| formula | space group | system | functional | electronic heat capacity coefficient γ [mJ/(mol K²)] |
|---|---|---|---|---|
| AlWV4 | P4/mmm | - | PBEsol+DMFT | 12.222 |
| Mn2VSi | P4/mmm | +1.5% (001) biaxial strain | PBEsol+DMFT | 13.512 |